Computed values

When Zr₃AuC₂ (P6₃/mmc) is calculated with DFT (r2SCAN), the total spin moment per formula unit is 0.60 μB.

When EuTa₂O₆ (P4/mmm) is calculated with DFT-PBE (remark: other calculations of this phase find no net moment), the total spin moment per formula unit is 6.81 μB.

We ran DFT (r2SCAN) on ZnSc₄Ga₂GeS₁₂ (P2₁) and found that its total spin moment per formula unit is 0.00 μB.

We ran DFT (r2SCAN) on V₂Mn₆Ru₁₆CuAl₆Si (Fm3̄m) and found that its total spin moment per formula unit is 0.00 μB.

We ran vdW-DF-cx on IF₅ (I4) and found that its total spin moment per formula unit is 0.00 μB.

When W₃VS₈ (P6̄m2) is calculated with hybrid DFT (HSE06) (remark: another spin order may be lower), the total spin moment per formula unit is 1.00 μB.

We ran DFT (r2SCAN) on ReMoAu₁₀ (Imm2) (remark: another spin order may be lower) and found that its total spin moment per formula unit is 3.02 μB.

When CuTaO₃ (C2/m) is calculated with DFT (r2SCAN), the total spin moment per formula unit is 0.00 μB.